First-principles data

cubic CsRb2As (space group Fm-3m, cubic) by r2SCAN+rVV10 -> total magnetic moment per formula unit 0.00 μ_B